Computed values

Q: What does r2SCAN, static, by perturbation theory give for orthorhombic CdMoSeO6 (P21212)?
A: The static powder d_eff is 4.41 pm/V and the largest zero-frequency second-harmonic coefficient d for co-polarized fields is 6.02 pm/V.